Simulation summary

GaN/AlN heterostructure on a (0001) AlN substrate by HSE06 with spin–orbit coupling (remark: this method failed a lab check: barrier for holes) → hole barrier from the first layer into the second layer 0.894 eV; vs measured: the interface of AlN with GaN: valence band offset = 0.6 eV (GaN's edge is the higher, film, GaN/AlN order, SiC or Al2O3 substrate, XPS)
CaRu4P12 skutterudite by r²SCAN → EFG asymmetry parameter η at the P site 0.76
La4IrTeS2 (space group P2/m) by r2SCAN+rVV10 → La 5d electron count per atom (filled states) 2.1, band center ε_5d − E_F of occupied La states -2.89 eV, La 4f electron count per atom (filled states) 0.2, band center ε_4f − E_F of occupied La states -2.42 eV, Ir 5d electron count per atom (filled states) 8.0, band center ε_5d − E_F of occupied Ir states -2.40 eV
Sr3Ag4Ge2 (space group C2/m) by r²SCAN → stiffness coefficient c44 18.0 GPa, stiffness coefficient c55 20.0 GPa, stiffness coefficient c66 16.0 GPa, stiffness coefficient c15 -11.0 GPa, stiffness coefficient c25 -9.0 GPa, stiffness coefficient c35 -9.9 GPa
BaBiSe3 (space group P212121) by r2SCAN+rVV10 shifted to the HSE06 gap → refractive index for 589 nm light polarised parallel to the a-axis 3.78, refractive index at 589 nm for light polarized along b 3.29, refractive index for 589 nm light polarised parallel to the c-axis 4.26
Na3TaSeS3 (space group R3m) by r2SCAN+rVV10 → in-plane (ab) electron effective mass 2.8 mₑ, m_e*[001] 2.8 mₑ
NH4Te2·NH3 (space group P1) by r2SCAN+rVV10 → calculated energy band gap 0.0 eV
Ba3SrTa2O9 (space group P63/mmc) by r²SCAN → E_above_hull 15 meV per atom, cohesive energy per atom 6.55 eV per atom, mass density 6.70 g/cc, formation energy per atom including spin-orbit coupling -3.259 eV per atom
La2RhPt9 (space group Cmmm) by r²SCAN → La 5d electron count per atom (filled states) 2.0, band center ε_5d − E_F of occupied La states -3.31 eV, La 4f electron count per atom (filled states) 0.2, band center ε_4f − E_F of occupied La states -2.14 eV, Rh 4d electron count per atom (filled states) 8.2, band center ε_4d − E_F of occupied Rh states -2.39 eV
Ba2MoN2 (space group C2/m) by r²SCAN → volume per atom 22 Å³/atom
Ca4Ag3Zn(0 0 1) surface (space group Pmm2) by r2SCAN+rVV10 → surface energy 0.7 J/m^2
Ba2ZrSeS3 (space group Immm) by HSE → calculated energy band gap 1.2 eV
Cr2O3, (010)-oriented film, ca. 8 Å thick by HSE (remark: not the ground state) → calculated energy band gap 2.7 eV
Na2VO3 (space group Cmc21) by r2SCAN+U → B_0 75 GPa
GeTeSe (space group P21/m) by r2SCAN+rVV10 → distance between the nearest germanium and selenium atoms 2.53 angstrom, d_NN(Te–Te) 2.87 angstrom
SrLaON (space group R3m) by r2SCAN shifted to the HSE06 gap → calculated absorption onset relative to the band gap 0.03 eV, optical absorption edge at 10 μm⁻¹ (direct transitions only) 3.28 eV, absorption coefficient at 589 nm from direct transitions 0.00 per μm, η_max of an ideal 0.5 μm thick solar cell (direct transitions only) 8.5 %
SrSbTe2F (space group P4/nmm) by r2SCAN+rVV10 → mean Bader effective charge Q_B of Sr 1.61 e, mean Bader effective charge Q_B of Sb 0.59 e, mean Bader effective charge Q_B of Te -0.66 e, mean Bader effective charge Q_B of F -0.87 e
MgZnHfO4 (space group Imma) by r²SCAN → ΔE_f -3.0 eV per atom
Rb4Li2BiSb (space group Amm2), uniaxial strain ∥ [001]: +3% by r²SCAN → volume per atom 41 Å³/atom
Mg4PdPt5 (space group Pmmm) by r²SCAN → real part of the dielectric constant at a wavelength of 633 nm -6.8, imaginary part of the dielectric constant at a wavelength of 633 nm 18
FeCo3 (space group Pm-3m) by r²SCAN → distance between the nearest iron and cobalt atoms 2.50 angstrom
MnPd7Bi2As2 (space group I4/mmm) by r²SCAN → DOS at E_F with SOC 0.41 per eV per atom
Y4Rh3 (space group R-3m) by r²SCAN → mean Bader effective charge Q_B of Y 1.52 e, mean Bader effective charge Q_B of Rh -2.03 e
CaIr4In2Sn4 (space group I-42m) by r²SCAN → main component V_zz of the EFG tensor at Ca 3.28 ×10²¹ V/m², EFG asymmetry parameter η at the Ca site 0.00, Ca quadrupolar coupling constant C_Q (absolute value) 3.24 MHz, highest Ca NQR frequency 0.694 MHz, main component V_zz of the EFG tensor at In -24.5 ×10²¹ V/m², EFG asymmetry parameter η at the In site 0.63